crystal & symmetry & theory & result \\
\hline
rhombohedral Al$_{2}$GaAs$_{3}$ & R3 & GFN1-xTB (tight binding) & volume of the unit cell (hexagonal axes, Z = 6) 807.1 Å³; volume per atom 22.42 Å³ \\
monoclinic NbP$_{2}$ & C2/m & PET-MAD-S 1.6+D3(BJ) (machine-learned potential) & unit-cell volume 189.3 Å³; number of formula units Z 4; volume per atom 15.77 Å³ \\
chalcopyrite MgSnAs$_{2}$ & - & r2SCAN & unit cell volume (Z = 4) 442.4 Å³ \\
rhombohedral BiSbTe$_{3}$ & R3m & r2SCAN+D3(BJ) & unit cell volume (hexagonal axes) 507.1 Å³; number of atoms in the cell 15; volume per atom 33.81 Å³ \\
Mg2Si2AsP3 & C2 & r2SCAN & conventional cell volume (16 atoms) 343.2 Å³ \\
monoclinic HfZrSi$_{4}$C$_{6}$ & Cm & r2SCAN & volume of the conventional unit cell 289.8 Å³; number of formula units Z 2 \\
orthorhombic Ba$_{24}$Sr$_{11}$LuO$_{36}$ & Pmmm & r2SCAN0 & cell volume (Z = 1) 1399 Å³ \\
monoclinic FePt$_{3}$Ni$_{2}$ & P2/m & PET-OMat-S (machine-learned potential) & cell volume (12 atoms) 158.7 Å³; volume per atom 13.23 Å³ \\
K2Ir3Sb3 & P63/mcm & r2SCAN+rVV10 & volume of the unit cell 491.4 Å³; number of atoms in the cell 16; volume per atom 30.71 Å³ \\
monoclinic Li$_{2}$MnO$_{2}$F & Cc & PBEsol & cell volume V 209.5 Å³; number of formula units Z 4; volume per atom 8.728 Å³ \\
trigonal Sc$_{2}$O$_{2}$Te & P$\bar{3}$m1 & LDA & volume of the conventional unit cell 74.99 Å³; number of atoms in the cell 5; volume per atom 15.00 Å³ \\
Rb4Ge(P2Se6)2 & Pca21 & vdW-DF2 & cell volume (Z = 4) 2785 Å³; volume per atom 33.16 Å³ \\
trigonal Sn$_{2}$Si$_{3}$Ge$_{4}$C & P3m1 & PBE & volume of the unit cell (10 atoms) 224.5 Å³ \\
monoclinic Cu$_{2}$Zn$_{3}$S$_{4}$ & Cm & r2SCAN+rVV10 & unit cell volume (144 atoms) 2632 Å³; volume per atom 18.28 Å³ \\
Cd6SSeTe4 & #156 & PBEsol & unit cell volume 379.2 Å³; number of formula units Z 1 \\
HfZr3Pd2 & P4mm & PBEsol & unit cell volume 115.6 Å³; number of atoms in the cell 6; volume per atom 19.26 Å³ \\